Simulation summary

PBEsol+DMFT predicts that D022 VPt3 (+0.75% axial strain in the [110] direction) has a γ of 16.536 mJ/(mol K²).
r2SCAN gives LaRuGa in P4/nmm, No. 129 a hull distance of 0.0 meV per atom, an atomization energy per atom of 4.96 eV atom⁻¹, a D(EF) of 0.36 per eV per atom, an unrenormalized Sommerfeld coefficient γ0 of 2.58 mJ/(mol K²) and a ρ_calc of 7.47 g cm⁻³.
r2SCAN gives Ni3Te2 in P2_1/m, No. 11 a heat capacity at constant volume (50 K) of 43.0 J/(mol K), a heat capacity at constant volume (100 K) of 87.5 J/(mol K), a heat capacity at constant volume (200 K) of 113.0 J/(mol K), a heat capacity at constant volume (298 K) of 119.0 J/(mol K), a heat capacity at constant volume (600 K) of 123.5 J/(mol K) and a heat capacity at constant volume (1000 K) of 124.0 J/(mol K).
r2SCAN gives Hf2Ni2Sn in P4_2/mnm, No. 136 a hull distance of 30 meV per atom, an atomization energy per atom of 5.64 eV atom⁻¹, a D(EF) of 0.43 per eV per atom, an unrenormalized Sommerfeld coefficient γ0 of 5.05 mJ/(mol K²), a ρ_calc of 11.86 g cm⁻³ and a formation energy per atom including spin-orbit coupling of -0.581 eV atom⁻¹.
r2SCAN gives SrRhF6 in P-1, No. 2 a heat capacity at constant volume (50 K) of 39.2 J/(mol K), a heat capacity at constant volume (100 K) of 87.2 J/(mol K), a heat capacity at constant volume (200 K) of 140.8 J/(mol K), a heat capacity at constant volume (298 K) of 165.6 J/(mol K), a heat capacity at constant volume (600 K) of 189.6 J/(mol K) and a heat capacity at constant volume (1000 K) of 196.0 J/(mol K).
PBEsol+DMFT gives paramontroseite VO2 in Pnma (+1% biaxial strain in the (001) plane) a γ of 27.654 mJ/(mol K²).
r2SCAN gives Ba2LaNbO6 in R-3, No. 148 a heat capacity at constant volume (50 K) of 63 J/(mol K), a heat capacity at constant volume (100 K) of 122 J/(mol K), a heat capacity at constant volume (200 K) of 185 J/(mol K), a heat capacity at constant volume (298 K) of 212 J/(mol K), a heat capacity at constant volume (600 K) of 238 J/(mol K) and a heat capacity at constant volume (1000 K) of 245 J/(mol K).
When NbN (fcc, Fm-3m) is measured, the linear thermal expansion coefficient is 10.1 10⁻⁶/K. When NbN (phase not stated) is measured, the heat capacity is 38.99 J/(mol K) (298.15 K). r2SCAN predicts that δ′-NbN in P63/mmc has a frequency of the lowest Γ-point optical mode (negative values denote imaginary frequencies) of 174.1 cm^-1, an αV/3 (300 K) of 4.783 ppm/K, a basal-plane linear expansion coefficient α⊥ at 300 K of 5.989 ppm/K, a linear thermal expansion coefficient parallel to the c axis at 300 K of 2.371 ppm/K, a Grüneisen coefficient at a temperature of 300 K of 1.659 and an isobaric heat capacity at 300 K of 37.38 J/(mol K).